Calculated properties

* clinopyroxene manganese metagermanate: r2SCAN+U b-axis hole mass mh,b 2.4 m0, hole effective mass at 37° from the normal to the bc plane 3.1 m0, hole effective mass at 37° from the c axis 8.0 m0
* AsNbO6Sn in P312, no. 149: HISS wavenumber of the lowest-lying optical phonon at the Brillouin zone centre (negative if imaginary) -242.4 cm^-1
* Hf2YZn6 in P6/mmm, no. 191: r2SCAN modulus of elasticity in shear 67.5 GPa, Young's modulus 167 GPa, Poisson's ratio 0.23, mass density 8.87 g/cm³, bulk modulus under hydrostatic loading 103 GPa, Ranganathan–Ostoja-Starzewski anisotropy index 0.27
* O6Tl2W(11-20) surface in P321, no. 150: r2SCAN surface energy σ 0.80 J/m²
* ordered Mg0.5Cd0.25Zn0.25Te in Cm, no. 8: PBEsol static k value 9.6
* AuNi2Sc in P4/mmm, no. 123: r2SCAN imaginary part of the interband dielectric function at 3 eV 22, imaginary part of the interband dielectric function at 5 eV 4.9
* SrHfO3 in Cmcm: r2SCAN calculated band gap Eg 4.58 eV [experimental value: SrHfO3 (cubic perovskite, Pm-3m): band gap 6.1 eV]
* CuZn4Al in Fmmm: r2SCAN spectral width of the hyperbolic regime 0.00 eV, mean ε2 over 800–2500 nm (interband only, no Drude term) 58
* ordered Mg0.25Cd0.75Se0.25Te0.75 in P3m1, no. 156, uniaxially strained by -1.5% along [11-20]: rMS-RPBEl total energy per atom referenced to zero strain 0.951 meV atom⁻¹, tension-positive uniaxial stress -0.549 GPa
* OScZr3 in Pm-3m, no. 221: MACE-MPA-0 (machine-learned potential) bulk modulus B0 106 GPa
* SrAl2O4 in P63, Pm on Sr's site, site 2b at 1/3 2/3 0.48, in the growth that favours it most: r2SCAN with HSE06 band edges (remark: further charges may be stable) ΔEf(q = +1) with the Fermi energy at the VBM -3.82 eV, ΔEf(q = 0) with the Fermi energy at the VBM 1.45 eV, ΔEf(q = -1) with the Fermi energy at the VBM 8.16 eV
* Si3C in P-4m2: r2SCAN mean atomic volume 14.7 Å3/atom
* KCaAs in P4/nmm, (100) surface, 10.1 Å film: LDA surface electron affinity 2.58 eV
* Au2Ge4Rh2Sr3 in Immm, no. 71: r2SCAN 4d orbital population per Rh atom (occupied states) 8.5, EF-referenced center of mass of the occupied Rh 4d partial DOS -2.98 eV, 5d orbital population per Au atom (occupied states) 9.7, EF-referenced center of mass of the occupied Au 5d partial DOS -5.20 eV, 4s orbital population per Ge atom (occupied states) 1.5, EF-referenced center of mass of the occupied Ge 4s partial DOS -9.01 eV
* HHfN in F-43m, no. 216: r2SCAN wavenumber of the lowest-lying optical phonon at the Brillouin zone centre (negative if imaginary) 377.8 cm^-1
* GaO3Rb3 in C2/m, no. 12: r2SCAN average net Bader charge per Rb atom 0.82 e, average net Bader charge per Ga atom 1.77 e, average net Bader charge per O atom -1.41 e
* AgBa2O6Os in I4/m, no. 87: r2SCAN mean atomic volume 14.9 Å3/atom
* Cs2HgUCl6 in P21/m: r2SCAN+rVV10 mean atomic volume 35.6 Å3/atom
* Al2Mg3S5Se in R3, no. 146: SevenNet-l3i5 (machine-learned potential) C44 16.42 GPa, ν_VRH 0.305, longitudinal wave speed cL in a polycrystal 5.274 km s⁻¹, aggregate shear-wave velocity VS 2.792 km s⁻¹, Debye temperature derived from elastic moduli 321.8 K
* NSi3Zr5 in P63/mcm, no. 193: r2SCAN ħω_p (intraband, unscreened) 2.67 eV, lowest bare plasma energy over all polarisations 2.21 eV, lowest plasmon energy 17.39 eV, percentage of solar radiation absorbed by an opaque slab 50 %, light transmittance τv of a 10 nm layer 24 %, spectral width of the hyperbolic regime 0.00 eV
* CoNi2PtTi2Zn2 in C222, no. 21: HSE06 calculated band gap Eg 0.00 eV
* Al4PAs3 in Amm2: HSE06 calculated band gap Eg 1.97 eV
* BaIrSn5 in P4/mmm: r2SCAN real permittivity ε′ at 633 nm 0.36, imaginary permittivity ε″ at 633 nm 24
* Zn0.75Cr0.25O in P63/mmc, random alloy: HSE06 calculated band gap Eg 0.96 eV